rock-salt terbium monotelluride by PBE → volume of the conventional unit cell (8 atoms) 236.2 Å³
lithium nitrate (LiNO3) (R-3c) by r2SCANh → volume of the conventional unit cell (hexagonal axes, 30 atoms) 281.1 Å³
thallium triiodide (TlI3) (R-3m) by r2SCAN+rVV10 → volume of the conventional unit cell (hexagonal axes, 12 atoms) 473.9 Å³, volume per atom 39.49 Å³
PdZn7 (Fm-3m) by BEEF-vdW → volume of the conventional unit cell (Z = 4) 482.8 Å³
SnSi13 (R3) by SCAN → volume of the conventional unit cell (hexagonal axes) 875.1 Å³, number of formula units Z 3
TiVI6 (Fdd2) by r2SCAN+rVV10 → volume of the conventional unit cell 2233 Å³, number of atoms in the cell 64
Al4SiO8 (C2/m) by r2SCAN → volume of the conventional unit cell 247.0 Å³, number of formula units Z 2
RhAsS (P213) by r2SCAN → volume of the conventional unit cell 196.0 Å³, number of formula units Z 4
MgIn2SnSb4 (I-42m) by HSEsol → volume of the conventional unit cell (Z = 2) 541.0 Å³
NaAlSiS4 (I-4) by r2SCAN → volume of the conventional unit cell 328.7 Å³, number of atoms in the cell 14
Sc2Al3P3S3 (Pmm2) by PBEsol → volume of the conventional unit cell (11 atoms) 256.1 Å³, volume per atom 23.28 Å³
SiSn (Fm-3m) by PBE → volume of the conventional unit cell 180.7 Å³, number of formula units Z 4
CdZnSi2As4 (I-4) by PBE0 → volume of the conventional unit cell 364.4 Å³, number of formula units Z 2
HfTiCN (P3m1) by PBE → volume of the conventional unit cell (4 atoms) 44.40 Å³
Ga2AlSbAs2 (P3m1) by PBEsol → volume of the conventional unit cell 148.8 Å³, number of atoms in the cell 6, volume per atom 24.80 Å³
NiIn3V4O16 (P-1) by r2SCAN+U → volume of the conventional unit cell 310.8 Å³, number of formula units Z 1